Computed values

r2SCAN+rVV10 predicts that amorphous Ta0.76La0.24O2.26 (remark: a learned potential made the glass) has a phonon entropy S_ph (T = 300 K) of 2.59 k_B per atom and a zero-point energy of 68.1 meV per atom.